DFT results

Hf2Zr3Ir3N (P6_3/mcm, #193); PBEsol, quasi-harmonic to first order, at constant pressure, with the electrons' part, if any; constant-pressure heat capacity at 300 K calculated with PBEsol: 217.8 J/(mol K)
YCdTlPb (Pmmm, #47); PBEsol, quasi-harmonic to first order, at constant pressure, with the electrons' part, if any; constant-pressure heat capacity at 300 K calculated with PBEsol: 103.2 J/(mol K)
TbTl7 (Fm-3m, #225); PBEsol, quasi-harmonic to first order, at constant pressure, with the electrons' part, if any; constant-pressure heat capacity at 300 K calculated with PBEsol: 211.2 J/(mol K)
La2CdAl3 (R-3m, #166); PBEsol, quasi-harmonic to first order, at constant pressure, with the electrons' part, if any; constant-pressure heat capacity at 300 K calculated with PBEsol: 147.0 J/(mol K)